Calculations on AcKTe$_2$ (R-3m, No. 166) with r2SCANh yield a calculated smallest direct gap of 3.17 eV, a calculated band gap including spin-orbit coupling of 2.44 eV, a crystallographic density D$_x$ of 5.19 g/cm^3 and a formation energy ΔE$_{cp}$ relative to the most competing phases of -122 meV/atom.